When YSi2 [P6/mmm] is calculated with r2SCAN meta-GGA, the thermal pressure at 300 K (a) is 6.0 MPa/K, the thermal pressure at 300 K (b) is 6.0 MPa/K and the thermal pressure at 300 K (c) is 5.5 MPa/K.